First-principles data

1. AgBa₂O₂Cl [R3̄m]: HSE06 theoretical E_g 4.03 eV